DFT results

Q: What does r²SCAN give for As1 Fe1 Mo1 (space group Pnma, #62)?
A: The average Bader volume per Mo atom is 14.5 Å³, the average Bader volume per Fe atom is 10.7 Å³ and the average Bader volume per As atom is 15.5 Å³.

Q: What does r2SCAN+rVV10 give for Ba6 S1 Se2 Te3 (space group C2/m, #12)?
A: The average Bader volume per Ba atom is 29.1 Å³, the average Bader volume per Te atom is 53.9 Å³, the average Bader volume per Se atom is 44.6 Å³ and the average Bader volume per S atom is 40.8 Å³.

Q: What does r2SCAN+rVV10 give for Tl3PaU2Te6 (space group C2/m)?
A: The average Bader volume per Tl atom is 31.7 Å³, the average Bader volume per Pa atom is 24.3 Å³, the average Bader volume per U atom is 24.7 Å³ and the average Bader volume per Te atom is 41.3 Å³.

Task: estimate the r²SCAN result for dimanganese trisulfide (space group C2/m, #12).
Answer: average Bader volume per Mn atom 10.0 Å³ and average Bader volume per S atom 24.3 Å³

Q: What does r²SCAN give for Co3Pt7 (space group C2/m)?
A: The average Bader volume per Co atom is 9.9 Å³ and the average Bader volume per Pt atom is 16.1 Å³.

Q: What does r²SCAN give for Na2LaCeSn2 (space group P-6m2)?
A: The average Bader volume per Na atom is 11.0 Å³, the average Bader volume per La atom is 27.8 Å³, the average Bader volume per Ce atom is 27.3 Å³ and the average Bader volume per Sn atom is 51.9 Å³.

Task: estimate the r²SCAN result for Ca3 Ni2 (space group R-3, #148).
Answer: average Bader volume per Ca atom 17.3 Å³ and average Bader volume per Ni atom 35.0 Å³

Task: estimate the r2SCAN+rVV10 result for C6H6NO6PZn (space group P21/m, #11).
Answer: average Bader volume per N atom 13.4 Å³, average Bader volume per H atom 4.2 Å³, average Bader volume per Zn atom 8.7 Å³, average Bader volume per C atom 9.8 Å³, average Bader volume per P atom 3.4 Å³ and average Bader volume per O atom 16.3 Å³

Task: estimate the r2SCAN+U result for Ba2CoTaO6 (space group I4/mmm).
Answer: average Bader volume per Ba atom 20.8 Å³, average Bader volume per Co atom 7.9 Å³, average Bader volume per Ta atom 8.9 Å³ and average Bader volume per O atom 12.4 Å³

Task: estimate the r²SCAN result for Al1 Ca2 Zn2 (space group C2/m, #12).
Answer: average Bader volume per Ca atom 15.9 Å³, average Bader volume per Zn atom 31.5 Å³ and average Bader volume per Al atom 22.1 Å³

Task: estimate the r²SCAN result for C1 Fe2 Ge1 Y1 (space group Cmcm, #63).
Answer: average Bader volume per Y atom 13.8 Å³, average Bader volume per Fe atom 12.5 Å³, average Bader volume per Ge atom 18.3 Å³ and average Bader volume per C atom 13.8 Å³

Q: What does r2SCAN+rVV10 give for C14H11N2O11Tb (space group P-1)?
A: The average Bader volume per N atom is 12.4 Å³, the average Bader volume per H atom is 3.2 Å³, the average Bader volume per Tb atom is 13.2 Å³, the average Bader volume per C atom is 8.4 Å³ and the average Bader volume per O atom is 16.0 Å³.